Calculated properties

Q: What does r2SCAN, harmonic, at constant volume give for Bi2MgO6Sn (P2_1/c)?
A: The constant-volume heat capacity at 298 K (r2SCAN, harmonic approximation) is 205 J/(mol K).

Experimentally, CaAl2O4 (P21/c) has a heat capacity of 120.5 J/(mol K) (300 K).
Q: What does r2SCAN, harmonic, at constant volume give for CaAl2O4 (Fd-3m)?
A: The constant-volume heat capacity at 298 K (r2SCAN, harmonic approximation) is 123.9 J/(mol K).

Q: What does r2SCAN+rVV10, harmonic, at constant volume give for Ag2Ga2SeTe3 (C2)?
A: The constant-volume heat capacity at 298 K (r2SCAN, harmonic approximation) is 192.0 J/(mol K).

Q: What does r2SCAN+rVV10, harmonic, at constant volume give for K3ScTe3 (C2/m)?
A: The constant-volume heat capacity at 298 K (r2SCAN, harmonic approximation) is 169.4 J/(mol K).

Q: What does r2SCAN+rVV10, harmonic, at constant volume give for GeLuSe3 (R-3)?
A: The constant-volume heat capacity at 298 K (r2SCAN, harmonic approximation) is 118.5 J/(mol K).

Task: estimate the r2SCAN, harmonic, at constant volume result for CuLaSi (P6_3/mmc).
Answer: constant-volume heat capacity at 298 K (r2SCAN, harmonic approximation) 70.5 J/(mol K)

Task: estimate the r2SCAN, harmonic, at constant volume result for GeScZn2 (P4/mmm).
Answer: constant-volume heat capacity at 298 K (r2SCAN, harmonic approximation) 94.4 J/(mol K)

Q: What does harmonic phonons (r2SCAN, with PBEsol+U's Born charges) give for MgVO2 (R-3m)?
A: The constant-volume heat capacity at 298 K (r2SCAN, harmonic approximation) is 75.6 J/(mol K).